Calculated properties

HSE06 run on TaNb2Te2Se4 (space group P3m1) finished: calculated Eg = 0.00 eV
r²SCAN run on ZrCu₂Ga (space group P6₃/mmc, No. 194), (101̄0)-oriented surface, 3.6 Å slab finished: calculated Eg = 0.00 eV
r²SCANh run on TiTeO4 (space group Pna21) finished: calculated Eg = 3.19 eV
HSE06 run on MgTe₀.₆₂₅Se₀.₃₇₅ (space group P6₃mc, No. 186), randomly mixed alloy finished: calculated Eg = 3.10 eV
r²SCAN run on Ba2CaPuO6 (space group C2/m) finished: calculated Eg = 0.85 eV
HSE06+D3 run on YOI (space group Pmmn, No. 59) finished: calculated Eg = 4.13 eV
HSE06 run on Ag₅PTe₂S₄ (space group Amm2, No. 38) finished: calculated Eg = 0.00 eV
HSE06 run on Ca₄Nd₄Cu₃Al₂O₁₆ (space group I4/mmm, No. 139) (remark: 4f levels left out) finished: calculated Eg = 2.40 eV
r²SCAN run on BaLa₂F₈ (space group C2/m, No. 12) finished: calculated Eg = 7.34 eV
r²SCAN run on CoNi₂GeH (space group P4/mmm, No. 123) finished: calculated Eg = 0.00 eV
HSE06 run on LiMnBr₃ (space group P2₁/m, No. 11) finished: calculated Eg = 4.68 eV
HSE06 run on CaSiO₃ (space group P2₁/c, No. 14) finished: calculated Eg = 6.80 eV
r²SCAN run on BaCa2MoN4 (space group Pmn21) finished: calculated Eg = 2.83 eV
r²SCAN run on ScCo₄B (space group P6/mmm, No. 191) finished: calculated Eg = 0.00 eV
r²SCAN run on MnTi₃S₆ (space group P3̄1c, No. 163) finished: calculated Eg = 0.00 eV
HSEsol run on ordered CsTaSiTe₀.₁₂₅S₄.₈₇₅ (space group P1, No. 1) finished: calculated Eg = 1.64 eV